Calculated properties

formula & symmetry & method & remark & result \\
\hline
HfFePd6 & P4/mmm & DFT (r2SCAN) & metallic, and in good metals electrons carry most of the heat & bulk over shear modulus 2.40; longitudinal sound speed 4.95 km/s; transverse sound speed 2.56 km/s; mean sound speed 2.87 km/s; Debye temperature 345 K; minimum lattice thermal conductivity 0.92 W/(m K) \\
hexagonal Hg$_3$AsS$_4$Br & P6$_3$mc & DFT (r2SCAN) & signs depend on the cell's orientation & piezoelectric stress coefficient (e15) -0.02 C/m²; piezoelectric stress coefficient (e31) 0.05 C/m²; piezoelectric stress coefficient (e33) 0.24 C/m² \\